Simulation summary

[r2SCAN] In4AuNi (P4/mmm): energy of formation = -0.3 eV per atom